| Crystal | Space group | Theory | Result |
|---|---|---|---|
| Li3AgCl4 | R3m, rhombohedral | r2SCAN | cell volume (hexagonal axes) 519.4 Å³; number of atoms in the cell 24 |
| TeO2 | P-421m | PBEsol | cell volume V (6 atoms) 102.1 Å³ |
| Sc2InN | P63/mmc, hexagonal | r2SCAN | volume of the unit cell (Z = 2) 137.1 Å³; volume per atom 17.14 Å³ |
| ordered Sn0.5Ge0.5Bi2Se4 | R3m, rhombohedral | r2SCAN | conventional cell volume (hexagonal axes, 42 atoms) 1343 Å³ |
| HfCo2Al5 | I4/mmm | r2SCAN | cell volume V 226.2 Å³; number of atoms in the cell 16; volume per atom 14.14 Å³ |
| Cu2GaBSe4 | I-4, tetragonal | PET-MAD-S 1.6 (machine-learned potential) | unit cell volume 309.3 Å³; number of formula units Z 2; volume per atom 19.33 Å³ |
| CuAu-ordered Ga2PAs | P-4m2 | PBE | cell volume 88.94 Å³; number of atoms in the cell 4 |
| SiGe | P21/m, monoclinic | LDA | cell volume 164.9 Å³; number of formula units Z 4; volume per atom 20.61 Å³ |